Simulation summary

## Sc$_{7}$Ti$_{2}$TaN$_{10}$ (space group P2/m), (0 1 0) facet
DFT-r2SCAN results
surface energy: 1.4 J/m²

## BaIn$_{2}$As (space group P4mm)
r²SCAN+rVV10 results
arsenic 4s band centre (filled states only, Fermi level at zero): -10.60 eV
number of 4p electrons per arsenic atom in filled states: 4.1
arsenic 4p band centre (filled states only, Fermi level at zero): -2.64 eV

## GaAl$_{5}$P$_{4}$As$_{2}$ (space group Cm), +1% (001) biaxial strain
DFT-r2SCAN results
m$_{h}$* (harmonic average over directions): 0.370 m_0
energy difference ΔE with respect to the unstrained lattice: 2.061 meV per atom
mean in-plane normal stress in the tension-positive convention: 1.550 GPa

## Ni$_{2}$MnGa (space group I4/mmm)
DFT-PBEsol results
volume per atom: 12 Å³/atom